First-principles data

Formula	Space group	Method	Conventional cell volume (Z = 2) [Å³]
O₂Pb₄SeTe	Amm2	r2SCAN meta-GGA	422.3